DFT results

Formula & Space group & System & Functional & Result \\
\hline
barium nickel plutonium selenide BaNiPuSe3 & Cmcm, no. 63 & - & r²SCAN+rVV10 & total magnetic moment per atom 0.67 μB/atom \\
CeTl2Sn intermetallic & P4/mmm, no. 123 & - & DFT (r2SCAN) & ratio of absorption cross-section to particle volume for a small sphere suspended in water at wavelengths of 400 to 700 nm 16 μm²/μm³; ratio of absorption cross-section to particle volume for a small sphere suspended in water at wavelengths of 700 to 1350 nm 3.6 μm²/μm³ \\
hafnium silver mercury nitride Hf4AgHgN2 & P-3m1, no. 164 & 2 + 2 superlattice & DFT-LDA & atomic volume 15.3 Å^3/atom \\
Cs2ScInBr6 & R-3 & - & r²SCAN+rVV10 & band gap pressure coefficient -205 meV/GPa; theoretical change in band gap per unit volumetric strain 3.63 eV; theoretical volume deformation potential of the minimum direct band gap 3.52 eV; bulk modulus −V(∂P/∂V) 17.7 GPa \\